* yttrium thallium selenide (YTlSe2) (space group P63/mmc): r²SCAN cell length a 4.159 Å, unit cell dimension c 15.56 Å, mass per unit volume 6.430 g/cc, avg. NN distance rNN 2.990 Å; vs experiment: YTlSe2 (monoclinic): density = 6.34 g/cm³ (X-ray)
* InGaAs2, Ca migration by the interstitial mechanism, ordered zinc-blende, charge +2: HSE hopping barrier within the (0 0 1) plane 1.27 eV
* zirconium boride (ZrB) (space group R-3m): r2SCAN+D4 bulk modulus B 159 GPa
* Hf2RuZn intermetallic (space group Fm-3m): GGA-PBEsol (remark: without LO-TO splitting) highest Γ-point phonon frequency 178 1/cm
* NiAu3 intermetallic (space group P4/mmm): AM05 calculated band gap 0.0 eV
* GaB4P5 (space group R3m): GFN1-xTB (tight binding) (remark: doubtful: the average over energy may be far from the value at the Fermi level itself, and can even change the other way) D(E) averaged from about 0.4 eV below to about 0.4 eV above EF 0.029 states/eV per atom
* cadmium mercury zinc telluride (CdHg2Zn2Te5) (space group R3m): DFT-LDA calculated band gap 0.3 eV
* zinc iron indium oxide (ZnFeInO4) (space group P4122): r2SCAN+U ΔHf -1.8 eV per atom
* ordered Tl2Se0.5S0.5 (space group C2/m): HSE calculated SOC-corrected band gap 0.00 eV
* CaGeAs2O8 (space group C2/m): r²SCAN ΔHf -1.9 eV per atom
* In2BP3O12 (space group P63/m), structure relaxed at the r²SCAN level: G0W0@r2SCAN calculated band gap 7.5 eV
* rubidium strontium uranium bromide (RbSrUBr6) (space group P-31c): r2SCAN+U shifted to the HSE06 gap refractive index for 589 nm light polarised normal to the c axis 1.74, refractive index at 589 nm for light polarized along c 1.72
* ZrCu7In5 intermetallic (space group Imm2): r²SCAN N(EF) 0.30 per eV per atom
* copper nickel sulfide (Cu2Ni3S4) (space group P321): r2SCAN+rVV10 E_hull (compound itself excluded from the hull) 28 meV per atom, cohesive energy 4.31 eV per atom, electronic DOS g(EF) 0.18 per eV per atom
* Sc5Si2Te2 (space group Cmce), nonmagnetic calculation: r²SCAN volume per atom 21 Å3/atom
* Mg2FeO2(BO3) ludwigite: r2SCAN+U site magnetic moment (max.) 3.98 μ_B, magnetization 0.00 T, magnetic energy difference ΔE = E_other − EFM (lowest-energy other order) -8 meV per magnetic atom
* Rb2NaInI4 (space group P2/m): r2SCAN+D3(BJ)-ATM orientationally averaged electronic relative permittivity εr,∞ 3.401, isotropically averaged refractive index n(λ → ∞) 1.844
* rubidium thorium plutonium telluride (Rb3ThPu2Te6) (space group C2/m): r2SCAN+rVV10 E above hull 0.0 meV per atom, cohesive energy 4.08 eV per atom, mass per unit volume 6.17 g/cc, spin-orbit-corrected formation energy per atom -1.437 eV per atom
* ordered Cd0.5Zn0.5Te (space group P-4m2): MACE-MPA-0 (machine-learned potential) (remark: without LO-TO splitting) highest Γ-point phonon frequency 170 1/cm
* strontium iridium boride (SrIr2B2) (space group Fddd): r²SCAN ρ(300 K) 35 μΩ-cm
* rocksalt HgS: HSE12s D(E) averaged from about 0.2 eV below to about 0.2 eV above EF 0.335 states/eV per atom, average vF 4.713 10⁵ m/s
* amorphous Si16Sb10Te57Se17: r2SCAN with HSE06's shift (remark: a learned potential made the glass) index of refraction at 1550 nm 3.510
* lithium neptunium oxide (LiNp4O12) (space group P-1): r2SCAN shifted to the HSE06 gap refractive index at 589 nm in a direction 35° from the b axis 2.08, refractive index at 589 nm at 15° to the c axis 2.18, refractive index at 589 nm for light polarized at 28° to a 2.22
* ordered K1.5Li1.5As (space group R-3m): r2SCAN+rVV10 shifted to the HSE06 gap refractive index for 589 nm light polarised normal to the c axis 3.02, refractive index at 589 nm for light polarized along c 2.85
* Hg·NH3 (space group Aem2): r2SCAN+rVV10 imaginary part of the interband dielectric function at 0.5 eV 0.04, imaginary part of the interband dielectric function at 0.75 eV 1.0, imaginary part of the interband dielectric function at 1 eV 5.7, imaginary part of the interband dielectric function at 1.25 eV 3.6, imaginary part of the interband dielectric function at 1.5 eV 2.5, imaginary part of the interband dielectric function at 2 eV 5.5
* barium strontium uranium oxide (Ba2SrUO6) (space group Fm-3m): HSE magnetic moment 0.0 μB/atom
* GaTe monolayer contacted by Co(10-10): r2SCAN+rVV10 with HSE06 band edges (remark: this method failed a lab check: a barrier's change between two contacts, against spectra) ΦBn 0.632 eV, ΦBp 1.49 eV
* TiAu2Zn2 intermetallic (space group Cmcm): r²SCAN imaginary part of the interband dielectric function at 0.5 eV 60, imaginary part of the interband dielectric function at 0.75 eV 47, imaginary part of the interband dielectric function at 1 eV 39, imaginary part of the interband dielectric function at 1.25 eV 30, imaginary part of the interband dielectric function at 1.5 eV 25, imaginary part of the interband dielectric function at 2 eV 18
* CsPO2H2 (space group Pnma), (0 0 1) facet, 11.9 Å thick layer: GGA-PBEsol surface energy γ 0.1 J/m2
* NiIr intermetallic (space group C2/m): r²SCAN Drude plasma frequency 4.19 eV, root mean square (RMS) electron velocity on the Fermi surface 2.90 ×10⁵ m/s, ρλ 9.13 ×10⁻¹⁶ Ω m², plasma frequency along the direction where it is lowest 3.60 eV, maximum Drude plasma frequency 4.87 eV, ρλ product along the best axis 6.98 ×10⁻¹⁶ Ω m²
* TiFe2Pt intermetallic (space group P4/mmm): r²SCAN imaginary part of the interband dielectric function at 3 eV 20, imaginary part of the interband dielectric function at 5 eV 6.8
* Pb3(PO4)2 (space group C2/c): r2SCAN+rVV10 energy of exfoliation 42.9 meV/Å², layer exfoliation energy (ΔE_exf) 88 meV per atom, exfoliation energy E_exf with the layer frozen at its bulk geometry 51.9 meV/Å²